Task: estimate the DFT-r2SCAN result for Zr2AsS (space group R3m).
Answer: root-mean-square band velocity at E_F 3.98 10⁵ m/s, intraband plasma frequency for a-axis polarisation 3.06 eV, plasma frequency ω_p along b 3.06 eV and intraband plasma frequency for c-axis polarisation 4.40 eV

Task: estimate the DFT-r2SCAN result for V3C (space group P6_322).
Answer: root-mean-square band velocity at E_F 2.38 10⁵ m/s, intraband plasma frequency for a-axis polarisation 2.61 eV, plasma frequency ω_p along b 2.61 eV and intraband plasma frequency for c-axis polarisation 3.80 eV

Q: What does DFT-r2SCAN give for Pd4Al (space group P2_13)?
A: The root-mean-square band velocity at E_F is 4.35 10⁵ m/s, the intraband plasma frequency for a-axis polarisation is 3.50 eV, the plasma frequency ω_p along b is 3.50 eV and the intraband plasma frequency for c-axis polarisation is 3.50 eV.